We ran r2SCAN on BeZn6HgTe8 (space group P-42m, no. 111) and found that its unit-cell volume (16 atoms) is 456.2 Å³. We ran PBEsol on SnAgNi2 (space group F-43m, no. 216) and found that its volume of the conventional unit cell is 229.4 Å³ and its number of atoms in the cell is 16. We ran rev-vdW-DF2 on Mo3WSe8 (space group Pmm2, no. 25) and found that its conventional cell volume is 247.1 Å³, its number of atoms in the cell is 12 and its volume per atom is 20.59 Å³. When BiBa2 (space group I4/mmm, no. 139) is calculated with HSE06, the conventional cell volume is 546.3 Å³ and the number of atoms in the cell is 12. When Pt5Cr (space group P4/mmm, no. 123) is calculated with PBEsol, the volume of the conventional unit cell (Z = 1) is 86.35 Å³. We ran PBEsol on TiSc2As3 (space group I4/mmm, no. 139) and found that its volume of the unit cell (12 atoms) is 224.9 Å³. We ran r2SCANh on SnRaF6 (space group R-3, no. 148) and found that its unit-cell volume (hexagonal axes) is 367.9 Å³ and its number of formula units Z is 3. When Zn2Hg2SSe3 (space group R3m, no. 160) is calculated with r2SCAN+D3(BJ)+SOC, the unit-cell volume (hexagonal axes, 24 atoms) is 589.7 Å³. We ran r2SCAN on MoInO4F (space group C2/m, no. 12) and found that its unit cell volume (Z = 4) is 477.7 Å³. When LiC2N3 (space group Cmcm) is calculated with LDA, the unit-cell volume is 244.8 Å³, the number of atoms in the cell is 24 and the volume per atom is 10.20 Å³. When Ta2FeS4 (space group P-3m1, no. 164) is calculated with r2SCAN+rVV10, the unit-cell volume is 117.2 Å³ and the number of atoms in the cell is 7. We ran PBE on In3TiO6 (space group R3, no. 146) and found that its volume of the unit cell (hexagonal axes) is 384.5 Å³ and its number of atoms in the cell is 30. We ran GFN1-xTB (tight binding) on In4SbP3 (space group Cm, no. 8) and found that its unit-cell volume is 451.0 Å³ and its number of formula units Z is 2. We ran r2SCAN on Pt8IrV2 (space group C2/m, no. 12) and found that its conventional cell volume (22 atoms) is 325.6 Å³. When rocksalt SrO is calculated with r2SCAN, the volume of the conventional unit cell (Z = 4) is 137.4 Å³ and the volume per atom is 17.17 Å³. When Ti2AlN (space group R-3m) is calculated with LDA, the conventional cell volume (hexagonal axes) is 152.7 Å³ and the number of formula units Z is 3. When Ga2InY3La3Ge3 (space group C2, no. 5) is calculated with r2SCAN, the cell volume (Z = 2) is 630.3 Å³. When PbMg2S3 (space group P3m1) is calculated with r2SCAN, the unit cell volume (Z = 1) is 156.9 Å³. When N6H24Sb4S3O12F12 (space group P3, no. 143) is calculated with RPBE (remark: it relaxed far from the starting structure), the conventional cell volume is 2335 Å³ and the number of formula units Z is 3. When Ir2VNbO8 (space group Immm, no. 71) is calculated with SevenNet-0 (machine-learned potential), the conventional cell volume is 272.0 Å³, the number of atoms in the cell is 24 and the volume per atom is 11.33 Å³. We ran MS1 on V2Nb2Si4As3P (space group I4mm, no. 107) and found that its volume of the unit cell (24 atoms) is 356.6 Å³. When Si2O (space group P63/mmc) is calculated with r2SCAN+D4, the volume of the conventional unit cell (6 atoms) is 105.5 Å³. When Pd2Ir7La3 (space group R-3m, no. 166) is calculated with PBEsol, the unit cell volume (hexagonal axes) is 651.3 Å³ and the number of atoms in the cell is 36. We ran PBE on L10 PtCr (space group P4/mmm, no. 123) and found that its conventional cell volume is 29.28 Å³ and its number of atoms in the cell is 2. We ran r2SCAN on Nb3GeH (space group P42/mmc, no. 131) and found that its volume of the unit cell is 142.6 Å³ and its number of formula units Z is 2. We ran r2SCAN on CeSbOSe2 (space group P21/m, no. 11) and found that its unit cell volume is 239.0 Å³, its number of formula units Z is 2 and its volume per atom is 23.90 Å³. We ran LDA on Zn2Cd3S3Se2 (space group R3m, no. 160) and found that its cell volume (hexagonal axes, 30 atoms) is 698.9 Å³. We ran PET-MAD-S 1.6+D3(BJ) (machine-learned potential) on Hg4Te3Se (space group P-43m, no. 215) and found that its conventional cell volume (8 atoms) is 267.6 Å³. We ran PET-OMat-S (machine-learned potential) on MgSe2 (space group C2/m, no. 12) and found that its unit-cell volume is 151.0 Å³ and its number of formula units Z is 2. We ran PBEsol on SrCu4CS (space group P-6m2, no. 187) and found that its unit cell volume (Z = 1) is 117.1 Å³ and its volume per atom is 16.73 Å³. We ran HSE06+D3 on Tl3SeBr (space group Pnma, no. 62) and found that its unit-cell volume is 619.4 Å³ and its number of atoms in the cell is 20. When ilmenite-type ZnSiO3 (space group R-3, no. 148) is calculated with PET-MAD-S 1.6 (machine-learned potential), the volume of the unit cell (hexagonal axes, 30 atoms) is 268.4 Å³.